r2SCAN+rVV10 gives CsLiHg2Cl6 [R-3] an E above hull of 49 meV/atom, a cohesive energy per atom of 2.56 eV/atom, a mass density of 4.02 g/cc and a formation enthalpy with spin-orbit coupling of -1.377 eV/atom.